Simulation summary

r²SCAN run on C49 HfSi2 [#63] finished: formation energy = -0.56 eV/atom